Computed values

We ran PET-OMAD-S+D3(BJ) (machine-learned potential) on monoclinic magnesium calcium chloride (Mg2CaCl6) in C2/m, no. 12 and found that its cell volume is 406.2 Å³ and its number of atoms in the cell is 18. When monoclinic Nb2AsN in Pc, no. 7 is calculated with r2SCAN, the cell volume (8 atoms) is 123.2 Å³ and the volume per atom is 15.39 Å³. We ran MS1 on orthorhombic CaYCo2Ga intermetallic in Imm2, no. 44 and found that its unit cell volume is 184.2 Å³, its number of formula units Z is 2 and its volume per atom is 18.42 Å³. We ran r2SCAN on orthorhombic GdPd6Pt2Bi intermetallic in Amm2, no. 38 and found that its volume of the conventional unit cell (20 atoms) is 337.2 Å³. When trigonal titanium tin carbide (Ti2Sn3C5) in P3m1, no. 156 is calculated with PBEsol, the volume of the unit cell (Z = 1) is 144.6 Å³. When orthorhombic ScVO4 (scandium orthovanadate) in Cmcm, no. 63 is calculated with SevenNet-0+D3(BJ) (machine-learned potential), the volume of the conventional unit cell (24 atoms) is 315.2 Å³. We ran PBEsol on rhombohedral calcium zinc silicide (CaZnSi2) in R-3m, no. 166 and found that its cell volume (hexagonal axes) is 230.2 Å³ and its number of atoms in the cell is 12. When TaNbC2 in P-6m2 is calculated with PBEsol, the volume of the unit cell is 51.57 Å³ and the number of formula units Z is 1. We ran PET-MAD-S 1.6 (machine-learned potential) on In3AlAs2PSb in Amm2 and found that its unit cell volume is 446.0 Å³, its number of formula units Z is 2 and its volume per atom is 27.88 Å³. We ran PBEsol on TaW3 in Pm-3m and found that its unit cell volume (Z = 1) is 66.12 Å³. We ran rev-vdW-DF2 on trigonal sodium zirconium telluride (NaZr3Te6) in P-31m, no. 162 and found that its cell volume (10 atoms) is 314.2 Å³. When CdZn3O4 in P3m1 is calculated with MACE-MPA-0 (machine-learned potential), the cell volume V is 107.7 Å³ and the number of formula units Z is 1. When VCrSi4 in P2 is calculated with r2SCAN, the cell volume V is 217.6 Å³, the number of formula units Z is 3 and the volume per atom is 12.09 Å³. We ran PET-OMAD-S (machine-learned potential) on monoclinic Ca3SrN2Br2 in Pm, no. 6 and found that its conventional cell volume is 166.5 Å³ and its number of formula units Z is 1. We ran HSE06 on trigonal lanthanum silver cadmium antimonide (LaAgCdSb2) in P3m1, no. 156 and found that its volume of the unit cell (5 atoms) is 143.5 Å³. We ran r2SCAN+rVV10 on orthorhombic potassium palladium phosphide (K2PdP2) in Cmcm, no. 63 and found that its unit cell volume (Z = 4) is 514.0 Å³.